hexagonal GdHS (P-6m2) by r2SCAN meta-GGA -> magnetization M 0.00 μB per atom
KInAs4 (Fdd2) by r2SCAN meta-GGA -> magnetization M 0.00 μB per atom